Calculated properties

Q: What does DFT (r2SCAN) give for Rb3KCa2Pb2 intermetallic (space group Pm) ((100)-plane biaxial strain: +1.5%)?
A: The strain energy Es is 0.964 meV atom⁻¹ and the average in-plane normal stress (+ tensile, − compressive) is 0.209 GPa.

Task: estimate the DFT (r2SCAN) result for Pd3In7 intermetallic (space group Im-3m) (under uniaxial strain of +2.4% in the [001] direction, other dimensions fixed).
Answer: strain energy Es 5.276 meV atom⁻¹ and uniaxial stress (+ tensile, − compressive) 3.258 GPa